With r2SCAN, we obtain for KAlGeO4 (P63) a magnetic moment of 0.00 μB per formula unit.

Calculations on SnGeSiS₆ (No. 14) with r2SCAN+rVV10 yield a magnetic moment of 0.00 μB/formula unit.

Calculations on Ga₅Co₆V (No. 65) with r2SCAN yield a magnetic moment of 0.00 μB per formula unit.

With PBEsol, we obtain for Fe₂GeSi (No. 123) a total spin moment of 0.00 μB/formula unit.

With PBEsol, we obtain for Rh8Co (I4/mmm) (remark: not the ground state; doubtful) a total magnetic moment per formula unit of 1.04 μB.

With PBEsol, we obtain for Co₃IrSi₄ (No. 6) a magnetic moment of 0.43 μB/formula unit.

Calculations on CrTa2NbN4 (R3m) with OFR2 (remark: another spin order may be lower) yield a magnetic moment of 2.58 μB per formula unit.

Calculations on Pd₄Mg₉Sc₁₁ (No. 65) with r2SCAN yield a magnetic moment per formula unit of 0.00 μB.

With r2SCAN+rVV10, we obtain for In₂AsTe (No. 166) a net moment of 0.00 μB/formula unit.

With PBE, we obtain for TeS (No. 152) a magnetic moment of 0.00 μB per formula unit.

With HSE06, we obtain for CoCuAs (P4/nmm) a total spin moment per formula unit of 1.63 μB.

Calculations on BiCl₃ (No. 62) with r2SCAN+rVV10 yield a net moment per formula unit of 0.00 μB.

With r2SCAN, we obtain for In6TeO12 (R-3) a net moment of 0.00 μB per formula unit.

Calculations on Nb₃Tl₂Se₆ (No. 155) with r2SCAN yield a total magnetic moment of 0.00 μB per formula unit.

Calculations on BaBi2Sb2O9 (I4/mmm) with r2SCAN yield a magnetic moment of 0.00 μB per formula unit.

Calculations on Cu₃Lu₂CaSi₃ (No. 187) with r2SCAN yield a total spin moment of 0.00 μB/formula unit.

With r2SCAN+U, we obtain for MnSiO₄ (No. 12) a total spin moment per formula unit of 0.00 μB.

Calculations on La2CoRh3As4 (P-4m2) with r2SCAN yield a net moment per formula unit of 0.00 μB.

Calculations on CoGe₂ (No. 164) with PBE yield a total magnetic moment of 0.30 μB per formula unit.

Calculations on Al₁₂Zn₂CdNi₃ (No. 123) with PBEsol yield a magnetic moment of 0.00 μB/formula unit.

Calculations on Al₃Cu₂IrCo₂ (No. 25) with MGGAC (remark: another spin order may be lower) yield a total magnetic moment of 1.98 μB/formula unit.

Calculations on Ga₅CoU (No. 123) with TM yield a magnetic moment of 0.00 μB per formula unit.

With HSE06+D3, we obtain for Zn₂HgS₃ (No. 36) a magnetic moment per formula unit of 0.00 μB.

Calculations on CuNi₃ (No. 166) with WC yield a total spin moment of 1.58 μB/formula unit.